Simulation summary

HSE06 hybrid DFT gives ScRu₂GeP (space group I4mm) a volume of the unit cell (10 atoms) of 155.4 Å³ and a volume per atom of 15.54 Å³.